Computed values

We ran r²SCAN on Ca2TiRh5Si2 (calcium titanium rhodium silicide) in P4/mbm, tetragonal and found that its electric field gradient Vzz at Ca is 2.92 ×10²¹ V/m², its Ca quadrupolar asymmetry parameter ηQ is 0.61, its Ca NQCC (absolute value) is 2.88 MHz, its highest NQR transition frequency for Ca is 0.594 MHz, its electric field gradient Vzz at Ti is -0.71 ×10²¹ V/m² and its Ti quadrupolar asymmetry parameter ηQ is 0.00.

We ran r²SCAN on intermetallic Y2Rh5Al2Sn in P4/mbm, tetragonal and found that its electric field gradient Vzz at Sn is 7.35 ×10²¹ V/m² and its Sn quadrupolar asymmetry parameter ηQ is 0.00.

We ran r2SCAN+rVV10 on Rb3I2Br in P-3m1 and found that its electric field gradient Vzz at I is 1.66 ×10²¹ V/m², its I quadrupolar asymmetry parameter ηQ is 0.00, its I NQCC (absolute value) is 27.7 MHz, its highest NQR transition frequency for I is 8.30 MHz, its electric field gradient Vzz at Br is -1.73 ×10²¹ V/m² and its Br quadrupolar asymmetry parameter ηQ is 0.00.

We ran r²SCAN on Sc3SeS3 in I4132, cubic and found that its electric field gradient Vzz at Sc is -2.24 ×10²¹ V/m², its Sc quadrupolar asymmetry parameter ηQ is 0.09, its Sc NQCC (absolute value) is 11.9 MHz, its highest NQR transition frequency for Sc is 2.55 MHz, its electric field gradient Vzz at Se is 1.28 ×10²¹ V/m² and its Se quadrupolar asymmetry parameter ηQ is 0.00.

We ran r2SCAN+U on CrTi2(PO4)3 in C2/c and found that its electric field gradient Vzz at Cr is 10.3 ×10²¹ V/m², its Cr quadrupolar asymmetry parameter ηQ is 0.38, its Cr NQCC (absolute value) is 37.4 MHz, its highest NQR transition frequency for Cr is 19.1 MHz, its electric field gradient Vzz at Ti is -4.59 ×10²¹ V/m² and its Ti quadrupolar asymmetry parameter ηQ is 0.33.

When intermetallic Ba3Ni2Zn in Pnma, orthorhombic is calculated with r²SCAN, the electric field gradient Vzz at Zn is 5.21 ×10²¹ V/m², the Zn quadrupolar asymmetry parameter ηQ is 0.59, the Zn NQCC (absolute value) is 15.4 MHz and the highest NQR transition frequency for Zn is 4.35 MHz.

We ran r2SCAN+rVV10 on Rb2TlPaI8 (rubidium thallium protactinium iodide) in P-1, triclinic and found that its electric field gradient Vzz at Pa is 9.12 ×10²¹ V/m² and its Pa quadrupolar asymmetry parameter ηQ is 0.36.

We ran r²SCAN on Nb2NiPd9 in P4/mmm and found that its electric field gradient Vzz at Nb is -0.31 ×10²¹ V/m², its Nb quadrupolar asymmetry parameter ηQ is 0.05, its Nb NQCC (absolute value) is 2.38 MHz, its highest NQR transition frequency for Nb is 0.397 MHz, its electric field gradient Vzz at Ni is -9.20 ×10²¹ V/m² and its Ni quadrupolar asymmetry parameter ηQ is 0.01.

When intermetallic Y2Ni2In3 in C2/m, monoclinic is calculated with r²SCAN, the electric field gradient Vzz at Y is -3.31 ×10²¹ V/m², the Y quadrupolar asymmetry parameter ηQ is 0.99, the electric field gradient Vzz at Ni is 2.02 ×10²¹ V/m², the Ni quadrupolar asymmetry parameter ηQ is 0.16, the Ni NQCC (absolute value) is 7.91 MHz and the highest NQR transition frequency for Ni is 3.97 MHz.

When Rb3MgPa3S8 (rubidium magnesium protactinium sulfide) in R-3m, rhombohedral is calculated with r2SCAN+rVV10, the electric field gradient Vzz at Rb is -6.40 ×10²¹ V/m², the Rb quadrupolar asymmetry parameter ηQ is 0.51, the Rb NQCC (absolute value) is 20.7 MHz, the highest NQR transition frequency for Rb is 10.8 MHz, the electric field gradient Vzz at Mg is 0.13 ×10²¹ V/m² and the Mg quadrupolar asymmetry parameter ηQ is 0.00.

When Y2FeAlO6 (yttrium iron aluminum oxide) in P21/c, monoclinic is calculated with r2SCAN+U, the electric field gradient Vzz at Y is -7.31 ×10²¹ V/m², the Y quadrupolar asymmetry parameter ηQ is 0.12, the electric field gradient Vzz at Fe is 1.30 ×10²¹ V/m², the Fe quadrupolar asymmetry parameter ηQ is 0.77, the electric field gradient Vzz at Al is 0.55 ×10²¹ V/m² and the Al quadrupolar asymmetry parameter ηQ is 0.36.

When Ca3CdC4O12 in R32, rhombohedral is calculated with r²SCAN, the electric field gradient Vzz at Ca is -1.90 ×10²¹ V/m², the Ca quadrupolar asymmetry parameter ηQ is 0.45, the Ca NQCC (absolute value) is 1.88 MHz, the highest NQR transition frequency for Ca is 0.394 MHz, the electric field gradient Vzz at Cd is -2.29 ×10²¹ V/m² and the Cd quadrupolar asymmetry parameter ηQ is 0.00.

We ran r2SCAN+rVV10 on RbTl2AsBr6 in R-3 and found that its electric field gradient Vzz at As is -0.36 ×10²¹ V/m², its As quadrupolar asymmetry parameter ηQ is 0.00, its As NQCC (absolute value) is 2.71 MHz, its highest NQR transition frequency for As is 1.35 MHz, its electric field gradient Vzz at Br is 27.4 ×10²¹ V/m² and its Br quadrupolar asymmetry parameter ηQ is 0.20.

We ran r²SCAN on ZrTiN (zirconium titanium nitride) in C2/m, monoclinic and found that its electric field gradient Vzz at Zr is -0.76 ×10²¹ V/m², its Zr quadrupolar asymmetry parameter ηQ is 0.56, its Zr NQCC (absolute value) is 3.25 MHz, its highest NQR transition frequency for Zr is 0.926 MHz, its electric field gradient Vzz at Ti is 0.51 ×10²¹ V/m² and its Ti quadrupolar asymmetry parameter ηQ is 0.99.

We ran r2SCAN+U+rVV10 on RbTi2Cl8 (rubidium titanium chloride) in P-1, triclinic and found that its electric field gradient Vzz at Rb is -1.52 ×10²¹ V/m², its Rb quadrupolar asymmetry parameter ηQ is 0.09, its Rb NQCC (absolute value) is 4.90 MHz, its highest NQR transition frequency for Rb is 2.45 MHz, its electric field gradient Vzz at Ti is 3.65 ×10²¹ V/m² and its Ti quadrupolar asymmetry parameter ηQ is 0.63.

When Y5BiSe4 in C2/m is calculated with r2SCAN+rVV10, the electric field gradient Vzz at Bi is 2.27 ×10²¹ V/m², the Bi quadrupolar asymmetry parameter ηQ is 0.19, the Bi NQCC (absolute value) is 23.2 MHz and the highest NQR transition frequency for Bi is 3.85 MHz.

We ran r²SCAN on TiSbS2 in R-3m and found that its electric field gradient Vzz at Ti is -3.01 ×10²¹ V/m², its Ti quadrupolar asymmetry parameter ηQ is 0.00, its Ti NQCC (absolute value) is 18.0 MHz, its highest NQR transition frequency for Ti is 3.86 MHz, its electric field gradient Vzz at Sb is 25.8 ×10²¹ V/m² and its Sb quadrupolar asymmetry parameter ηQ is 0.00.

We ran r²SCAN on intermetallic NbMn4Ga in F-43m, cubic and found that its electric field gradient Vzz at Nb is -2.61 ×10²¹ V/m², its Nb quadrupolar asymmetry parameter ηQ is 0.00, its Nb NQCC (absolute value) is 20.2 MHz, its highest NQR transition frequency for Nb is 3.36 MHz, its electric field gradient Vzz at Mn is -3.88 ×10²¹ V/m² and its Mn quadrupolar asymmetry parameter ηQ is 0.73.

We ran r²SCAN on LaRu3Si7 (lanthanum ruthenium silicide) in R-3c, rhombohedral and found that its electric field gradient Vzz at La is 8.30 ×10²¹ V/m², its La quadrupolar asymmetry parameter ηQ is 0.00, its La NQCC (absolute value) is 41.3 MHz, its highest NQR transition frequency for La is 8.85 MHz, its electric field gradient Vzz at Ru is -2.93 ×10²¹ V/m² and its Ru quadrupolar asymmetry parameter ηQ is 0.99.

When LaScSe2 in R3m is calculated with r²SCAN, the electric field gradient Vzz at La is -4.07 ×10²¹ V/m², the La quadrupolar asymmetry parameter ηQ is 0.00, the La NQCC (absolute value) is 20.3 MHz, the highest NQR transition frequency for La is 4.35 MHz, the electric field gradient Vzz at Sc is -0.72 ×10²¹ V/m² and the Sc quadrupolar asymmetry parameter ηQ is 0.00.

We ran r2SCAN+U on Co2Ti3SbP6O24 in P1, triclinic and found that its electric field gradient Vzz at Sb is -1.96 ×10²¹ V/m², its Sb quadrupolar asymmetry parameter ηQ is 0.73, its Sb NQCC (absolute value) is 25.7 MHz and its highest NQR transition frequency for Sb is 7.12 MHz.

When LaNbRu2 in P4/mmm is calculated with r²SCAN, the electric field gradient Vzz at La is -22.6 ×10²¹ V/m², the La quadrupolar asymmetry parameter ηQ is 0.00, the La NQCC (absolute value) is 113 MHz, the highest NQR transition frequency for La is 24.2 MHz, the electric field gradient Vzz at Nb is 1.39 ×10²¹ V/m² and the Nb quadrupolar asymmetry parameter ηQ is 0.00.

We ran r²SCAN on Ba2Pd6AuSi (barium palladium gold silicide) in C2/m, monoclinic and found that its electric field gradient Vzz at Ba is 2.10 ×10²¹ V/m², its Ba NQCC (absolute value) is 12.0 MHz, its highest NQR transition frequency for Ba is 6.05 MHz, its electric field gradient Vzz at Si is -4.95 ×10²¹ V/m² and its Si quadrupolar asymmetry parameter ηQ is 0.35.

We ran r2SCAN+U on Cu2FeTi3(PO4)6 in P1 and found that its electric field gradient Vzz at Fe is 1.24 ×10²¹ V/m² and its Fe quadrupolar asymmetry parameter ηQ is 0.24.